Task: estimate the HSE06 + spin-orbit coupling result for free carriers (electrons) in Na2Zn2Si2O7 (space group Ama2, orthorhombic).
Answer: Seebeck coefficient (1e+18 cm⁻³ doping, 900 K) -535 μV/K, Seebeck coefficient (1e+19 cm⁻³ doping, 900 K) -339 μV/K and Seebeck coefficient (1e+20 cm⁻³ doping, 900 K) -157 μV/K

Q: What does HSE06 + spin-orbit coupling give for holes in Nb2O3 (space group C2/c)?
A: The Seebeck coefficient (1e+18 cm⁻³ doping, 900 K) is -5 μV/K, the Seebeck coefficient (1e+19 cm⁻³ doping, 900 K) is -5 μV/K, the Seebeck coefficient (1e+20 cm⁻³ doping, 900 K) is -5 μV/K and the Seebeck coefficient (1e+21 cm⁻³ doping, 900 K) is 2 μV/K.

Q: What does HSE06 + spin-orbit coupling give for holes in the valence band of Mg6Bi2AsN (space group Fm-3m, cubic)?
A: The Seebeck coefficient (1e+18 cm⁻³ doping, 900 K) is -16 μV/K, the Seebeck coefficient (1e+19 cm⁻³ doping, 900 K) is 350 μV/K, the Seebeck coefficient (1e+20 cm⁻³ doping, 900 K) is 219 μV/K and the Seebeck coefficient (1e+21 cm⁻³ doping, 900 K) is 116 μV/K.

Task: estimate the r2SCAN + spin-orbit coupling result for holes in the valence band of Rb2GeSi3O9 (space group P63/m, hexagonal).
Answer: Seebeck coefficient (1e+18 cm⁻³ doping, 900 K) 802 μV/K, Seebeck coefficient (1e+19 cm⁻³ doping, 900 K) 604 μV/K, Seebeck coefficient (1e+20 cm⁻³ doping, 900 K) 406 μV/K and Seebeck coefficient (1e+21 cm⁻³ doping, 900 K) 208 μV/K